Calculated properties

| Formula | Space group | Method | Remark | Result |
|---|---|---|---|---|
| SrMnSb₂ | Pnma, #62 | r2SCAN meta-GGA | - | total spin moment per formula unit 0.00 μB |
| Al₂SiSe | Pna2₁, #33 | HSE06 hybrid DFT | - | total spin moment 0.00 μB/formula unit |
| cubic CsFe₂F₆ | - | r2SCAN meta-GGA | - | M_tot 0.00 μB per formula unit |
| Gd₃Ni₆Ga₂ | Im3̄m, #229 | r2SCAN meta-GGA | - | M_tot 22.35 μB per formula unit |
| Zr₅AgPb₃ | P6₃/mcm, #193 | r2SCAN meta-GGA | - | total spin moment 0.29 μB per formula unit |
| KCd₄SbP₂ | R3̄m, #166 | r2SCAN+rVV10 | - | total magnetic moment per formula unit 0.00 μB |
| Heusler Ru₂TaAl | - | r2SCAN meta-GGA | - | M_tot 0.00 μB per formula unit |
| KFePtO₄ | Pmmn, #59 | r2SCAN+U | - | total spin moment 0.00 μB per formula unit |
| Cu₂O₃ | Ia3̄, #206 | r2SCAN meta-GGA | - | magnetic moment 0.00 μB/formula unit |
| Hf₆Co₂Ir | Immm, #71 | r2SCAN meta-GGA | - | magnetic moment per formula unit 0.00 μB |
| PtAl₇F₂₄ | C2/m, #12 | r2SCAN0 | the magnetic order is undecided | total spin moment per formula unit 1.00 μB |
| SiO2 | Imma | HSE06 hybrid DFT | - | net magnetic moment 0.00 μB per formula unit |
| La6Ge2VS14 | P3 | r2SCAN meta-GGA | - | net moment per formula unit 0.00 μB |
| TlCuPdSe₅ | P2₁/m, #11 | r2SCAN meta-GGA | - | total spin moment 0.00 μB per formula unit |
| LaMn₆Ge₆ | Amm2, #38 | r2SCAN meta-GGA | - | magnetic moment 0.00 μB per formula unit |
| Co₂Pt₂Cu₃ | I4mm, #107 | HSE06 hybrid DFT | another spin order may be lower | net magnetic moment 4.8 μB/formula unit |